DFT results

rhombohedral Ga4Pd3Pt [R3]; r2SCAN meta-GGA; total magnetic moment 0.00 μB/formula unit
orthorhombic BiCu2O4Tl [Imm2]; r2SCAN meta-GGA; total magnetic moment 0.00 μB/formula unit